Calculated properties

Compound  Space group  Functional  Result
AsBrCaMg  Pmm2  DFT-PBE  cell volume V 134.1 Å³; number of atoms in the cell 4; volume per atom 33.52 Å³
BaMn2As2  P-3m1  DFT-r2SCAN  cell volume V 125.5 Å³; number of formula units Z 1; volume per atom 25.09 Å³